First-principles data

| crystal | symmetry | method | remark | result |
|---|---|---|---|---|
| Ti3Si3As2Te | Pmmn | r2SCAN | - | cell volume (Z = 2) 298.3 Å³; volume per atom 16.57 Å³ |
| MnAl2B6 (manganese aluminum boride) | R-3m | MACE-MPA-0 (machine-learned potential) | - | volume of the unit cell (hexagonal axes, Z = 3) 219.5 Å³; volume per atom 8.130 Å³ |
| SrTiPt2Ga intermetallic | I-4m2 | r2SCAN | - | volume of the conventional unit cell (10 atoms) 201.0 Å³ |
| Ta2V3Ru intermetallic | R-3m | r2SCAN | - | unit cell volume (hexagonal axes) 269.8 Å³; number of atoms in the cell 18 |
| Fe4O5 | Cmcm | r2SCAN+rVV10 | - | volume of the unit cell 347.8 Å³; number of formula units Z 4 |
| LiY4RhSi4 | P21/m | r2SCAN | - | cell volume V 404.6 Å³; number of atoms in the cell 20 |
| RbK5P2 (rubidium potassium phosphide) | P3m1 | PET-OMat-S+D3(BJ) (machine-learned potential) | - | cell volume 278.0 Å³; number of atoms in the cell 8 |
| Ba2HgS5 (barium mercury sulfide) | Pnma | r2SCAN | - | volume of the conventional unit cell 899.5 Å³; number of formula units Z 4 |
| InGaAl2N4 (indium gallium aluminum nitride) | I-42m | PET-OMat-S (machine-learned potential) | - | cell volume V (16 atoms) 193.8 Å³ |
| V2OS3 | P-6m2 | r2SCAN+rVV10 | - | unit cell volume 183.7 Å³; number of atoms in the cell 12 |
| LaGaSn intermetallic | P3m1 | r2SCAN | - | volume of the conventional unit cell 81.36 Å³; number of atoms in the cell 3 |
| TaNS2F6 | R-3 | HSE06 | - | cell volume (hexagonal axes, 30 atoms) 589.8 Å³; volume per atom 19.66 Å³ |
| La2NiZn3 intermetallic | Pmm2 | r2SCAN | - | unit cell volume (6 atoms) 131.3 Å³ |
| Hg4BeSeTe4 | R3m | PET-OMAD-S (machine-learned potential) | - | cell volume V (hexagonal axes, Z = 3) 926.0 Å³; volume per atom 30.87 Å³ |
| Pb5Se3Te2 | R3m | PBEsol | - | unit-cell volume (hexagonal axes) 1174 Å³; number of formula units Z 3 |
| Al(NO3)(SeO4)·7H2O | P-1 | r2SCAN+rVV10 | - | volume of the unit cell 546.8 Å³; number of atoms in the cell 62 |
| RuPt3 intermetallic | Pmmm | BEEF-vdW | - | volume of the conventional unit cell (Z = 1) 61.52 Å³ |
| Er3Ni6Al2 intermetallic | Im-3m | PBE | - | cell volume V 693.0 Å³; number of atoms in the cell 44 |
| SrBi2S4 (strontium bismuth sulfide) | Cmcm | PET-OMat-S (machine-learned potential) | - | cell volume V (28 atoms) 750.3 Å³; volume per atom 26.80 Å³ |
| InGa3N3As | Cm | HISS | - | unit cell volume (16 atoms) 229.6 Å³; volume per atom 14.35 Å³ |
| NbMo intermetallic | Imma | MACE-MPA-0 (machine-learned potential) | - | unit-cell volume (8 atoms) 134.2 Å³ |
| RuBC | P-6m2 | PBE | not the ground state | cell volume (3 atoms) 27.05 Å³; volume per atom 9.015 Å³ |
| NiAs-type RhTe | - | r2SCAN | - | cell volume V 80.11 Å³; number of atoms in the cell 4 |
| CdAs (cadmium arsenide) | P63/mmc | r2SCAN | - | unit-cell volume (4 atoms) 90.67 Å³ |
| KBaInI4 (potassium barium indium iodide) | I212121 | r2SCAN+rVV10 | - | cell volume 1134 Å³; number of atoms in the cell 28 |
| Nb3Sn intermetallic | Pm-3m | PBEsol | - | cell volume (Z = 1) 72.50 Å³ |
| LiCuO2 (lithium copper oxide) | P21/c | r2SCAN+U+rVV10 | - | unit-cell volume (16 atoms) 140.5 Å³ |
| Cr2Tl intermetallic | I4/mmm | PBEsol | - | volume of the conventional unit cell (6 atoms) 87.81 Å³ |
| TaW3SSe7 | Cm | r2SCAN+D3(BJ) | - | unit cell volume (Z = 2) 493.4 Å³; volume per atom 20.56 Å³ |
| Sc2YAlN4 (scandium yttrium aluminum nitride) | P4mm | HSE06 | - | volume of the conventional unit cell 93.35 Å³; number of atoms in the cell 8 |
| ScRuP | P-62m | PET-OMat-S (machine-learned potential) | - | cell volume V (9 atoms) 135.3 Å³ |
| rock-salt ScP | Fm-3m | optB88-vdW | - | conventional cell volume 149.7 Å³; number of atoms in the cell 8 |